Calculated properties

We ran DFT-r2SCAN on NbCa2O4 (Pbam) and found that its total magnetic moment per formula unit is 0.00 μB.
When V3Ni2Pb2AgO12 (I41/acd) is calculated with r²SCAN+U (remark: the magnetic order is undecided), the magnetic moment is 4.0 μB/formula unit.
When Zr3PbO4F6 (Fm-3m) is calculated with DFT-r2SCAN, the net moment is 0.00 μB/formula unit.
We ran DFT-r2SCAN on BaPb2 (P-3m1) and found that its total spin moment is 0.00 μB/formula unit.
When MoF5 (C2/m) is calculated with DFT-HSE06 (remark: it relaxed far from the starting structure), the magnetic moment is 0.00 μB per formula unit.
When CuCsTe (P4/nmm) is calculated with HSE06+D3, the net magnetic moment is 0.00 μB/formula unit.
We ran DFT-PBEsol on IrNdP (I41md) (remark: other calculations of this phase find no net moment) and found that its net moment is 3.17 μB/formula unit.
When CaAs3 (C2/m) is calculated with DFT-HSE06, the magnetic moment is 0.00 μB per formula unit.
When Ti8SnSi15O48 (P1) is calculated with r²SCANh, the net magnetic moment is 0.00 μB per formula unit.
We ran DFT-r2SCAN on HgAu3 (Pmma) and found that its total magnetic moment is 0.00 μB per formula unit.
We ran DFT-r2SCAN on PdMgTeO6 (P-31c) and found that its total spin moment per formula unit is 0.00 μB.
When L12 Pd3Co is calculated with PW91, the magnetic moment is 3.13 μB per formula unit.
We ran r²SCAN+rVV10 on LaGeO2(PO4) (P2/c) and found that its total spin moment per formula unit is 0.00 μB.
When LiCdGaF6 (P-31c) is calculated with DFT-r2SCAN, the net moment m per formula unit is 0.00 μB.
When Ni2CoPt6Mg3 (C2/m) is calculated with DFT-r2SCAN (remark: another spin order may be lower), the total spin moment is 4.58 μB per formula unit.
We ran r²SCAN+U on vanadium dioxide (I4/m) and found that its net magnetic moment is 0.00 μB/formula unit.
We ran optB88-vdW on Zr3VSe5Te3 (P3m1) (remark: another spin order may be lower) and found that its total magnetic moment is 1.27 μB/formula unit.
When elpasolite CrNaRb2F6 is calculated with r²SCAN+U (remark: the magnetic order is undecided), the total spin moment is 3.0 μB per formula unit.
When IrNi4La2Sb3 (P-4m2) is calculated with DFT-r2SCAN, the total magnetic moment is 0.00 μB/formula unit.
When ScMnN2 (P3m1) is calculated with DFT-r2SCAN (remark: the magnetic order is undecided), the magnetic moment is 0.00 μB per formula unit.
When Mg5NaAs (P4/nmm) is calculated with r²SCAN+rVV10, the net magnetic moment is 0.00 μB per formula unit.
When tolbachite (CuCl2) (C2/m) is calculated with r²SCAN+rVV10, the total spin moment is 0.00 μB/formula unit.
We ran r²SCAN+rVV10 on MgN2H4 (I-42d) and found that its net moment per formula unit is 0.00 μB.
We ran DFT-r2SCAN on LaNi3Ge2 (P63/mmc) and found that its total magnetic moment per formula unit is 0.00 μB.
When W4Cu6O15 (C2/m) is calculated with DFT-HSE06, the net moment m per formula unit is 0.00 μB.
When Zr3Ir4 (R-3) is calculated with DFT-r2SCAN, the total spin moment is 0.00 μB per formula unit.
When NiGeO3 (R3c) is calculated with DFT-PBEsol (remark: not the ground state), the net moment per formula unit is 2.0 μB.
When Zr3N2 (Fddd) is calculated with DFT-r2SCAN, the total spin moment per formula unit is 0.00 μB.
When Ni7Yb2 (R-3m) is calculated with DFT-r2SCAN (remark: the magnetic order is undecided), the net magnetic moment is 3.25 μB per formula unit.
When Ti2NbCdB4 (P-6m2) is calculated with DFT-r2SCAN, the net magnetic moment is 0.00 μB per formula unit.
We ran DFT-HSE06 on PbCrF6 (R-3) (remark: another spin order may be lower) and found that its net moment per formula unit is 2.0 μB.
We ran DFT-r2SCAN on PdNiCo2Fe (P1) (remark: another spin order may be lower) and found that its net magnetic moment is 7.53 μB per formula unit.